Simulation summary

| formula | space group | method | magnetic moment [μB/formula unit] |
|---|---|---|---|
| hexagonal CuMg4Ni | P6_222 | DFT-PBE | 0.00 |